First-principles data

## YGaAl2N4 (space group P2/m, #10)
DFT (PBEsol) results
cell volume V (Z = 1): 81.14 Å³

## Nb5Zn (space group Cmmm, #65)
r2SCAN+rVV10 results
unit cell volume: 206.5 Å³
number of atoms in the cell: 12

## BAl5N6 (space group P1, #1)
PET-MAD-S 1.6+D3(BJ) (machine-learned potential) results
volume of the conventional unit cell: 117.8 Å³
number of formula units Z: 1

## GaAlS2 (space group Pnma, #62)
DFT (PBEsol) results
unit-cell volume: 329.3 Å³
number of formula units Z: 4

## calcium metavanadate (CaV2O6) (space group P-31m, #162)
DFT (PBEsol) results
unit-cell volume (9 atoms): 104.6 Å³

## Zn4TeSe2S (space group I-42m, #121)
r2SCAN+rVV10 results
cell volume V: 366.4 Å³
number of atoms in the cell: 16
volume per atom: 22.90 Å³

## Sr2CuAg3Sn4 (space group P-4m2)
r2SCAN meta-GGA results
unit cell volume: 247.9 Å³
number of atoms in the cell: 10

## Fe2CrO5 (space group Cmcm, #63)
r2SCAN+U results
cell volume (32 atoms): 355.5 Å³

## C15 CaIr2 (space group Fd-3m)
r2SCAN+rVV10 results
unit cell volume (Z = 8): 422.6 Å³

## Ga3PSb2 (space group P3m1, #156)
r2SCAN meta-GGA results
volume of the conventional unit cell: 155.4 Å³
number of atoms in the cell: 6
volume per atom: 25.90 Å³

## NaRaIrH6 (space group F-43m, #216)
PET-MAD-S 1.6 (machine-learned potential) results
unit cell volume (36 atoms): 507.2 Å³
volume per atom: 14.09 Å³

## BaAlSiN3 (space group P2_1, #4)
HSEsol results
cell volume: 149.2 Å³
number of formula units Z: 2

## BaAsSe3 (space group P2_1/c, #14)
r2SCAN+rVV10 results
cell volume V (20 atoms): 601.2 Å³
volume per atom: 30.06 Å³

## Rb2HgBr4 (space group P2_1/m, #11)
r2SCAN+rVV10 results
unit cell volume (Z = 2): 509.7 Å³

## In4NP3 (space group R3m)
DFT (PBEsol) results
unit-cell volume (hexagonal axes, Z = 3): 546.8 Å³
volume per atom: 22.78 Å³

## LiZrIrPb (space group F-43m, #216)
DFT (PBEsol) results
unit-cell volume (16 atoms): 274.6 Å³
volume per atom: 17.16 Å³

## NbSn2Se6 (space group C2/m)
r2SCAN+D3(BJ) results
volume of the unit cell (Z = 2): 457.0 Å³

## lithium aluminum hydride (LiAlH4) (space group Pban, #50)
r2SCAN meta-GGA results
unit cell volume (12 atoms): 106.2 Å³
volume per atom: 8.850 Å³

## NiAgBi2 (space group P-3m1, #164)
r2SCAN meta-GGA results
volume of the conventional unit cell: 90.29 Å³
number of formula units Z: 1
volume per atom: 22.57 Å³

## HfCoPt2 (space group I4/mmm, #139)
DFT (PBEsol) results
unit cell volume (Z = 2): 119.4 Å³
volume per atom: 14.92 Å³

## K2NiF4-type Sr2VO4
DFT (PBE) results
cell volume: 187.5 Å³
number of formula units Z: 2
volume per atom: 13.39 Å³

## TaW5Mo2 (space group I4/mmm)
DFT-LDA results
unit cell volume (16 atoms): 248.3 Å³

## HfSnCl8 (space group P2)
SevenNet-0+D3(BJ) (machine-learned potential) results
cell volume V: 265.3 Å³
number of formula units Z: 1

## chalcopyrite MgSnP2
r2SCAN+rVV10 results
volume of the conventional unit cell: 396.8 Å³
number of atoms in the cell: 16
volume per atom: 24.80 Å³